Calculated properties

Ni(111) on Sr-ended SrZrO3(010) (orthorhombic perovskite structure) by r²SCAN+rVV10 with HSE06 band edges → Ec − EF at the interface 2.09 eV
barium manganese niobate (space group P3̄m1) by Boltzmann equation in the hybrid HSE06 → off-diagonal share of the lattice thermal conductivity at 300 K in an HSE06 BTE calculation 18.10 %, HSE06-BTE average phonon linewidth normalized by frequency at 300 K 3.13 %
AuBa₆Pt (space group P3̄1c) by r2SCAN → Ba–Pt nearest-neighbor distance 3.15 angstrom, Ba–Au nearest-neighbor distance 3.30 angstrom
Ba₃Bi₂O₆ (space group P1̄), hole transport by HSE06 with spin–orbit coupling (remark: The holes are so heavy that they may hop rather than move in bands, which the calculation assumes) → largest ratio of power factor to scattering time at 300 K 3.5 ×10¹⁰ W/(m K² s)